First-principles data

* KMgP (P4/nmm), (001) surface: r2SCAN meta-GGA surface energy γ 0.2 J/m^2
* cubic Na3SbSe4 (I-43m), (110) surface: r2SCAN+rVV10 surface energy γ 0.3 J/m^2
* N1 O2 Sc3 (Immm), (0 1 0)-oriented surface: r2SCAN meta-GGA surface energy γ 1.3 J/m^2
* Cd3 La2 Ni2 (Cmmm), (0 1 0)-oriented surface, NM calculation: r2SCAN meta-GGA surface energy γ 0.7 J/m^2
* Al1 C2 P1 (I-42d), (0 0 1)-oriented surface: r2SCAN meta-GGA surface energy γ 2.5 J/m^2
* N6 Nb2 Pm3 (I4/mmm), (1 0 1)-oriented surface: r2SCAN meta-GGA surface energy γ 1.3 J/m^2
* Cd1 Li2 S4 Si1 (I-4), (1 0 0)-oriented surface, slab thickness = 5.6 Å: r2SCAN meta-GGA surface energy γ 0.5 J/m^2
* CsReO4 (Pbcn), (141) surface: r2SCAN+rVV10 surface energy γ 0.2 J/m^2
* B1 Ge1 Ni4 (C2/c), (1 1 0)-oriented surface, NM calculation: r2SCAN meta-GGA surface energy γ 1.6 J/m^2
* Al1 Fe7 (I4/mmm), (1 1 6)-oriented surface: r2SCAN meta-GGA surface energy γ 2.5 J/m^2
* As2 Ca1 O6 (P-31m), (10-12)-oriented surface: r2SCAN meta-GGA surface energy γ 0.9 J/m^2
* Ga5 Hf1 Mn2 (I4/mmm), (1 1 4)-oriented surface: r2SCAN meta-GGA surface energy γ 1.1 J/m^2
* Hf2 N4 Si1 (Fd-3m), (3 1 1)-oriented surface: r2SCAN meta-GGA surface energy γ 1.5 J/m^2
* Li3Ba2NbN4 (C2/c), (001) surface, 19.1 Å film: HSE06 hybrid DFT surface energy γ 0.9 J/m^2
* Ir1 Ni1 O6 Pt1 (P-31c), (0001)-oriented surface, terminated by half a layer of Ni, with 3 O beneath: r2SCAN meta-GGA surface energy γ 0.7 J/m^2
* D8m pentamolybdenum trisilicide, (1 1 2)-oriented surface: r2SCAN meta-GGA surface energy γ 2.5 J/m^2
* Cr1 Te4 Zr1 (P2/m), (0 0 1)-oriented surface: r2SCAN+rVV10 surface energy γ 0.2 J/m^2
* Y3ScO6 (Cmc21), (100) surface, ending in Y over 2 O: r2SCAN meta-GGA surface energy γ 1.5 J/m^2
* Ac1 Cs1 S2 (R-3m), (0001)-oriented surface: r2SCAN+rVV10 surface energy γ 0.5 J/m^2
* Tc3Co (R-3m), (01-12) surface: r2SCAN meta-GGA surface energy γ 2.9 J/m^2
* O3 V1 Zn1 (Pnma), (0 0 1)-oriented surface, slab thickness = 7.5 Å: AM05 (remark: doubtful: it includes the strain energy of another functional's geometry) surface energy γ 1.1 J/m^2
* La2 N2 Se1 (C2/c), (3 1 -1)-oriented surface, N-terminated, with La beneath: r2SCAN meta-GGA surface energy γ 0.6 J/m^2
* Ca3 Y1 (P4/nmm), (1 1 0)-oriented surface, slab thickness = 8.0 Å: SevenNet-l3i5 (machine-learned potential) surface energy γ 0.3 J/m^2
* ZnPdF6 (R-3), (01-12) surface, ending in F over 2 F: r2SCAN meta-GGA surface energy γ 0.4 J/m^2
* Ba1 Mg5 Tl2 (Immm), (1 1 0)-oriented surface: r2SCAN meta-GGA surface energy γ 0.7 J/m^2
* Ba4 Cu3 Mn2 O4 S4 (Ibam), (0 0 1)-oriented surface: r2SCAN meta-GGA surface energy γ 0.7 J/m^2
* Co1 F6 Mg1 Sr1 (P-31c), (10-12)-oriented surface, terminated by 2 F, with 2 F and MgCo beneath: r2SCAN+U surface energy γ 0.6 J/m^2
* Bi1 Cu1 O3 (Pnma), (1 0 0)-oriented surface, Bi-terminated, with 2 O beneath: r2SCAN meta-GGA surface energy γ 1.1 J/m^2
* S1 Se1 Si1 (C2/m), (2 0 -1)-oriented surface, S-terminated, with Se beneath: r2SCAN+rVV10 surface energy γ 0.1 J/m^2
* Zr2PdAl3 (P63/mmc), (10-10) surface, 13.9 Å film: HSEsol+SOC (remark: doubtful: it includes the strain energy of another functional's geometry) surface energy γ 1.9 J/m^2
* As1 Cd4 P3 Sb4 (C2), (1 1 -4)-oriented surface: r2SCAN meta-GGA (remark: may be polar) surface energy γ 0.5 J/m^2
* Co1 Fe4 Th1 (P-6m2), (30-31)-oriented surface: r2SCAN meta-GGA surface energy γ 2.0 J/m^2